Ba1 Ca2 Mg9 [R-3m]
functional: DFT-PBEsol
density of states within about 0.4 eV of the Fermi level: 0.646 states/eV per atom
shear modulus (Hill average): 18.31 GPa
Young's modulus (Hill average): 45.67 GPa
elastic constant C11: 51.67 GPa
elastic constant C12: 19.10 GPa
elastic constant C13: 17.37 GPa

Co9 Fe1 [P-6m2]
functional: PBEsol+SOC
density of states within about 0.4 eV of the Fermi level: 1.088 states/eV per atom
largest spin moment on one atom: 2.360 μB
largest orbital moment on one atom, in size: 0.086 μB

ScPt2Ag [I4/mmm], Li substituting for Ag, 1 in 8
functional: DFT-PBEsol
density of states within about 0.4 eV of the Fermi level: 0.362 states/eV per atom

Ta4Ge3P [C2]
functional: r2SCAN+SOC
density of states within about 0.4 eV of the Fermi level: 0.630 states/eV per atom

CaZn11 [I41/amd], neutral Zn vacancy (site 3 of 3), 24-atom cell
functional: HSEsol
density of states within about 0.4 eV of the Fermi level: 0.204 states/eV per atom

Fe1 Os1 Se6 Sr1 [P-31m]
functional: mBEEF
remark: not the ground state
density of states within about 0.4 eV of the Fermi level: 0.490 states/eV per atom
spin polarisation near the Fermi level: -5.36 %

ZnV2O4 [R3m], no spin
functional: DFT-PBEsol
density of states within about 0.4 eV of the Fermi level: 0.564 states/eV per atom
energy relative to the ferromagnetic start: -76.06 meV per V atom

Bi1 Pd2 [P-62m]
functional: optB88-vdW
density of states within about 0.4 eV of the Fermi level: 0.488 states/eV per atom

VS [P-6m2]
functional: DFT-r2SCAN
density of states within about 0.4 eV of the Fermi level: 0.689 states/eV per atom
shear modulus (Hill average): 129.1 GPa
Young's modulus (Hill average): 311.8 GPa
elastic constant C11: 318.8 GPa
elastic constant C12: 89.28 GPa
elastic constant C13: 89.07 GPa

Ni1 Pd1 Pt2 S8 [P-1]
functional: DFT (LDA)
density of states within about 0.4 eV of the Fermi level: 0.303 states/eV per atom

Ni1 O4 V1 [P2/c]
functional: DFT-PBEsol
density of states within about 0.4 eV of the Fermi level: 0.441 states/eV per atom
spin polarisation near the Fermi level: 34.26 %
largest spin moment on one atom: 0.595 μB

Ni1 Sn1 Zr4 [P4/mcc], lead replacing tin, site fraction 1/4
functional: DFT-r2SCAN
density of states within about 0.4 eV of the Fermi level: 1.105 states/eV per atom

Al1 B2 [P6/mmm]
functional: PBEsol+SOC
density of states within about 0.4 eV of the Fermi level: 0.124 states/eV per atom

Au1 Cu2 Sn3 [R-3]
functional: DFT-r2SCAN
density of states within about 0.4 eV of the Fermi level: 0.313 states/eV per atom

HfFeGe [P4/nmm], neutral Hf interstitial, 24-atom cell
functional: mBEEF
remark: doubtful: the average over energy may be far from the value at the Fermi level itself, and can even change the other way
density of states within about 0.4 eV of the Fermi level: 0.496 states/eV per atom

Ir1 La8 Ru1 Zn6 [Cmmm], under an applied pressure of 3 GPa
functional: WC
density of states within about 0.4 eV of the Fermi level: 0.788 states/eV per atom

Al2 In2 S3 Se1 [C2/m], C2/m-ordered, unlike-pair fraction 60%
functional: DFT (LDA)
density of states within about 0.4 eV of the Fermi level: 0.087 states/eV per atom

Al1 Ir6 Zn5 [Immm], +2% [100] uniaxial strain
functional: vdW-DF
density of states within about 0.4 eV of the Fermi level: 0.695 states/eV per atom

Mo3 Se8 Ta1 [P-6m2], +1.6% biaxial strain parallel to (0001)
functional: GFN1-xTB (tight binding)
remark: doubtful: it relaxed to a cell whose proportions differ from the given one's by over 8%
density of states within about 0.4 eV of the Fermi level: 0.340 states/eV per atom
energy relative to the unstrained cell: 5.085 meV/atom
mean in-plane stress, positive in tension: 2.439 GPa

Ni6GaAl5 [Cmmm]
functional: AM05
density of states within about 0.4 eV of the Fermi level: 0.443 states/eV per atom

Ca3 N1 [P6_3/mcm], neutral hydrogen in an interstitial position, supercell size: 24 atoms
functional: DFT-r2SCAN
density of states within about 0.4 eV of the Fermi level: 0.446 states/eV per atom

Pt3 S5 Se5 Sn2 [P3m1], under an applied pressure of 8 GPa
functional: vdW-DF3-opt2
density of states within about 0.4 eV of the Fermi level: 0.190 states/eV per atom

La1 Ni6 Pt4 Y1 [Immm], nonmagnetic calculation
functional: DFT-HSE06
density of states within about 0.4 eV of the Fermi level: 0.454 states/eV per atom

Sr3Zn2Al7 [C2/m]
functional: DFT-r2SCAN
density of states within about 0.4 eV of the Fermi level: 0.338 states/eV per atom

N4 Ti2 V1 Zr1 [F222], neutral nitrogen vacancy defect (next to 3 Ti, 1 V and 2 Zr), supercell size: 32 atoms
functional: DFT-PBEsol
density of states within about 0.4 eV of the Fermi level: 0.504 states/eV per atom
spin polarisation near the Fermi level: -1.09 %
net spin moment of the cell: 0.445 μB
largest spin moment on one atom: 0.937 μB

Ag2 Cu1 [P3m1]
functional: vdW-DF2
density of states within about 0.4 eV of the Fermi level: 0.260 states/eV per atom

Cu1 In1 [P6_3/mmc], tin replacing indium, site fraction 1/12
functional: r2SCAN+D3(BJ)+SOC
remark: doubtful
density of states within about 0.4 eV of the Fermi level: 0.377 states/eV per atom

Cl1 Hg1 In1 [I4/mmm]
functional: OFR2
density of states within about 0.4 eV of the Fermi level: 0.086 states/eV per atom

Fe6Al3VSi2 [Cmmm]
functional: DFT-r2SCAN
density of states within about 0.4 eV of the Fermi level: 0.697 states/eV per atom
highest zone-centre vibration of the computed cell: 410.2 cm⁻¹
energy of mixing from Fe2AlSi and Fe2AlV in the P4/mmm structure: -45.23 meV/atom

Ga6 P1 Sb5 [Pm]
functional: DFT (LDA)
density of states within about 0.4 eV of the Fermi level: 0.058 states/eV per atom

C3 Mo1 Ti3 [Cmcm], silicon replacing carbon (site 2 of 2), site fraction 1/12
functional: DFT-PBEsol
density of states within about 0.4 eV of the Fermi level: 0.419 states/eV per atom

Mo1 Nb3 Se2 Te6 [P3m1], -1% [1-100] uniaxial strain
functional: rev-vdW-DF2
density of states within about 0.4 eV of the Fermi level: 0.688 states/eV per atom
energy relative to the unstrained cell: 0.756 meV/atom
uniaxial stress, positive in tension: -0.818 GPa